Computed values

Formula & Space group & Case & Theory & Remark & Result & observed \\
\hline
tetragonal Pd2Co2Ir & No. 85 & - & PBEsol+DMFT & - & electronic heat capacity coefficient γ 44.845 mJ/(mol K²) & - \\
rhombohedral CrCu3Cs2F12 & No. 166 & - & r2SCAN+U & - & energy above hull 0.0 meV/atom; states at Fermi level 0.45 per eV per atom; unenhanced Sommerfeld coefficient 19.1 mJ/(mol K²); density 4.52 g/cm³ & - \\
tetragonal Rh3Ni & No. 139 & - & r2SCAN & - & energy above hull 16 meV/atom; cohesive energy 5.23 eV/atom; states at Fermi level 1.05 per eV per atom; unenhanced Sommerfeld coefficient 9.92 mJ/(mol K²); density 11.67 g/cm³ & - \\
NaBiFeNbO6 & R3 & - & a learned potential, harmonic, on a structure that the potential relaxed and DFT didn't & - & ratio of the lowest phonon gap's upper edge to its lower (1 if there is no gap) by a learned potential 1.02; zero-point energy by a learned potential 60.1 meV per atom; vibrational entropy at 298 K by a learned potential 220 J/(mol K) & - \\
tetragonal AgPtLa2 & No. 123 & - & r2SCAN & - & energy above hull 79 meV/atom; cohesive energy 4.82 eV/atom; states at Fermi level 1.01 per eV per atom; unenhanced Sommerfeld coefficient 9.52 mJ/(mol K²); density 9.26 g/cm³; formation energy with spin-orbit coupling -0.697 eV/atom & - \\
amorphous Ga17Sb23Se60 & - & - & r2SCAN+rVV10 & a learned potential made the glass & vibrational entropy at 300 K 5.03 k_B per atom; zero-point energy 24.8 meV/atom & - \\
rhombohedral Rh3Mg2Sb2 & No. 160 & - & r2SCAN & - & energy above hull 0.0 meV/atom; cohesive energy 4.19 eV/atom; states at Fermi level 0.19 per eV per atom; unenhanced Sommerfeld coefficient 3.08 mJ/(mol K²); density 8.23 g/cm³; formation energy with spin-orbit coupling -0.634 eV/atom & - \\
triclinic SnFeF6 & No. 2 & - & r2SCAN+U & - & vibrational entropy (50 K) 19.2 J/(mol K); vibrational entropy (100 K) 61.6 J/(mol K); vibrational entropy (200 K) 141.6 J/(mol K); vibrational entropy (298 K) 204.0 J/(mol K); vibrational entropy (600 K) 330.4 J/(mol K); vibrational entropy (1000 K) 428.8 J/(mol K) & - \\
trigonal Eu2CaTe3 & No. 164 & - & r2SCAN+rVV10 & - & energy above hull 5 meV/atom; cohesive energy 4.37 eV/atom; states at Fermi level 0.15 per eV per atom; unenhanced Sommerfeld coefficient 2.10 mJ/(mol K²); density 5.97 g/cm³; formation energy with spin-orbit coupling -1.942 eV/atom & - \\
ScGe3Te6 & P21/m & - & r2SCAN+rVV10 & - & energy above hull 87 meV/atom; cohesive energy 3.46 eV/atom; states at Fermi level 0.16 per eV per atom; unenhanced Sommerfeld coefficient 3.7 mJ/(mol K²); density 5.85 g/cm³; formation energy with spin-orbit coupling -0.312 eV/atom & - \\
hexagonal IrB & No. 194 & - & r2SCAN & - & energy above hull 36 meV/atom; cohesive energy 6.88 eV/atom; states at Fermi level 0.14 per eV per atom; unenhanced Sommerfeld coefficient 0.64 mJ/(mol K²); density 16.19 g/cm³; formation energy with spin-orbit coupling -0.197 eV/atom & - \\
tetragonal BiZrHf2 & No. 123 & - & r2SCAN & - & energy above hull 96 meV/atom; cohesive energy 5.33 eV/atom; states at Fermi level 0.96 per eV per atom; unenhanced Sommerfeld coefficient 9.00 mJ/(mol K²); density 11.94 g/cm³; formation energy with spin-orbit coupling -0.138 eV/atom & - \\
Ru2GeP & P21/m & - & r2SCAN, harmonic & - & ratio of the lowest phonon gap's upper edge to its lower (1 if there is no gap) by r2SCAN 1; zero-point energy by r2SCAN 42.3 meV per atom; vibrational entropy at 298 K by r2SCAN 104.0 J/(mol K) & - \\
double perovskite Mn2PrBaO6 & - & - & r2SCAN+U & - & energy above hull 1 meV/atom; states at Fermi level 0.09 per eV per atom; unenhanced Sommerfeld coefficient 2.2 mJ/(mol K²); density 6.77 g/cm³; net moment without 4f moments 7 μB per formula unit & - \\
HfZrTiNi3PdAs4 & Pm & - & r2SCAN & - & energy above hull 28 meV/atom; cohesive energy 5.01 eV/atom; states at Fermi level 0.15 per eV per atom; unenhanced Sommerfeld coefficient 3.7 mJ/(mol K²); density 8.54 g/cm³; formation energy with spin-orbit coupling -0.806 eV/atom & - \\
monoclinic Cu3Se2Cl2 & No. 10 & - & r2SCAN & - & energy above hull 29 meV/atom; cohesive energy 3.17 eV/atom; states at Fermi level 0.38 per eV per atom; unenhanced Sommerfeld coefficient 6.37 mJ/(mol K²); density 4.97 g/cm³ & - \\
hexagonal BaNaP & No. 189 & - & r2SCAN+rVV10 & - & vibrational entropy (50 K) 14.1 J/(mol K); vibrational entropy (100 K) 42.0 J/(mol K); vibrational entropy (200 K) 84.6 J/(mol K); vibrational entropy (298 K) 112.8 J/(mol K); vibrational entropy (600 K) 163.8 J/(mol K); vibrational entropy (1000 K) 201.6 J/(mol K) & - \\
tetragonal IrRuBaAs2(100) & No. 119 & 4.1 Å thin film & PBEsol+DMFT & - & electronic heat capacity coefficient γ 4.825 mJ/(mol K²) & - \\
cubic Ga4Co8NbTa3 & No. 221 & - & PBEsol+DMFT & - & electronic heat capacity coefficient γ 90.86 mJ/(mol K²) & - \\
tetragonal NiB & No. 141 & - & PBEsol & - & lowest optical phonon at the zone centre (negative if imaginary) 144.4 cm⁻¹; mean linear thermal expansion coefficient at 300 K 8.622 10⁻⁶/K; mean Grüneisen parameter at 300 K 1.813; heat capacity at constant pressure at 300 K 38.34 J/(mol K); entropy at 298.15 K 35.50 J/(mol K) & NiB (Cmcm): heat capacity = 34.63 J/(mol K) (298.15 K), standard entropy = 30.1 J/(mol K) (298 K) \\
monoclinic AlNi8Ge2 & No. 12 & - & r2SCAN & - & energy above hull 76 meV/atom; cohesive energy 4.66 eV/atom; states at Fermi level 0.74 per eV per atom; unenhanced Sommerfeld coefficient 19.2 mJ/(mol K²); density 8.59 g/cm³ & - \\
tetragonal Co2CaP2 & No. 139 & double counting: fixed, bands: pbesol, kelvin: 600 & PBEsol+DMFT at 600 K with a fixed double counting & - & magnetic ions' share of the states at the poorer edge of the gap by DMFT, taken as 0 if there is no gap or a wide band sets it 0.00 %; electronic heat capacity coefficient by DMFT 25.5 mJ/(mol K²) & - \\
tetragonal Zn2AgCu & No. 123 & - & r2SCAN & - & energy above hull 24 meV/atom; cohesive energy 2.50 eV/atom; states at Fermi level 0.22 per eV per atom; unenhanced Sommerfeld coefficient 2.08 mJ/(mol K²); density 8.98 g/cm³ & - \\
orthorhombic GaZn2LaGe & No. 44 & - & r2SCAN & - & energy above hull 48 meV/atom; cohesive energy 3.25 eV/atom; states at Fermi level 0.22 per eV per atom; unenhanced Sommerfeld coefficient 2.55 mJ/(mol K²); density 6.98 g/cm³ & - \\